r2SCAN+D4 gives Bi2TeO6 (P21/c) a volume of the unit cell of 235.8 Å³ and a number of atoms in the cell of 18.
DFT-r2SCAN gives orthorhombic intermetallic Ti$_{3}$Al$_{2}$Sn (Cmmm) a unit-cell volume (Z = 2) of 204.4 Å³.
DFT-PBEsol predicts that trigonal NbMoCN (P3m1) has a volume of the conventional unit cell (4 atoms) of 40.90 Å³.
DFT-r2SCAN gives MnWO4 (P2/c) a unit cell volume (Z = 2) of 136.8 Å³.
DFT-HSE06 gives CuHg2AlS4 (I-42m) a unit cell volume (16 atoms) of 353.1 Å³.
DFT-r2SCAN gives LiTi4MnBi2 (I4/mcm) a conventional cell volume of 587.5 Å³ and a number of formula units Z of 4.
PBE+D3(BJ) predicts that TiSSe (P-3m1) has a unit-cell volume (6 atoms) of 114.8 Å³.
optB88-vdW gives monoclinic K$_{3}$NaCu$_{2}$As$_{2}$ (potassium sodium copper arsenide) (Pm) a cell volume (8 atoms) of 210.3 Å³ and a volume per atom of 26.29 Å³.
DFT-r2SCAN predicts that EuBi2S4 (Pnma) has a cell volume of 693.6 Å³ and a number of atoms in the cell of 28.
SevenNet-l3i5 (machine-learned potential) gives rhombohedral Mg$_{2}$Zn$_{5}$S$_{6}$Se (R3m) a unit cell volume (hexagonal axes, Z = 3) of 903.0 Å³.
r2SCAN+U predicts that orthorhombic Ba$_{2}$La$_{2}$Mn$_{4}$O$_{11}$ (barium lanthanum manganese oxide) (Pmmm) has a cell volume V of 244.2 Å³ and a number of atoms in the cell of 19.
DFT-r2SCAN predicts that monoclinic Zr$_{2}$Ru$_{3}$NiSiGe$_{2}$ (Pm) has a unit cell volume (Z = 1) of 138.6 Å³ and a volume per atom of 15.40 Å³.
BEEF-vdW predicts that monoclinic tetrahydroxydiborane (P2$_{1}$/c) has a conventional cell volume of 411.2 Å³, a number of atoms in the cell of 40 and a volume per atom of 10.28 Å³.
DFT-r2SCAN predicts that U3Pt5Si (Ima2) has a cell volume of 698.4 Å³ and a number of formula units Z of 4.
B3LYP gives cubic LiMg$_{26}$Se$_{27}$ (lithium magnesium selenide) (Fm$\bar{3}$m) a unit cell volume of 4555 Å³, a number of formula units Z of 4 and a volume per atom of 21.09 Å³.
r2SCAN+U gives trigonal K$_{3}$U$_{2}$NpO$_{9}$ (potassium uranium neptunium oxide) (P$\bar{3}$m1) a conventional cell volume (15 atoms) of 238.4 Å³ and a volume per atom of 15.89 Å³.
DFT-r2SCAN predicts that orthorhombic Ca$_{2}$MgS$_{3}$ (calcium magnesium sulfide) (Immm) has a conventional cell volume of 256.1 Å³ and a number of formula units Z of 2.
HSE06+D3 gives tetragonal In$_{2}$SiTe (I$\bar{4}$2d) a volume of the unit cell of 488.0 Å³ and a number of formula units Z of 4.
vdW-DF3-opt2 predicts that cubic intermetallic Ni$_{2}$VGa (Fm$\bar{3}$m) has a unit cell volume (16 atoms) of 191.2 Å³.
DFT-r2SCAN predicts that monoclinic intermetallic Pd$_{6}$Pt (C2/m) has a unit cell volume of 209.3 Å³, a number of formula units Z of 2 and a volume per atom of 14.95 Å³.
r2SCAN+rVV10 gives HfCo2Bi (P3) a cell volume V of 618.8 Å³ and a number of atoms in the cell of 36.
r2SCAN+SOC predicts that tetragonal TlInF$_{3}$ (thallium indium fluoride) (I4/mmm) has a unit cell volume of 371.1 Å³ and a number of atoms in the cell of 20.
PET-OMAD-S (machine-learned potential) gives tetragonal intermetallic LaTaNbAu$_{2}$ (I$\bar{4}$m2) a unit cell volume (10 atoms) of 212.0 Å³.
PBE+D3(BJ) gives trigonal CdHgAsCl (P3m1) a unit cell volume of 120.1 Å³ and a number of formula units Z of 1.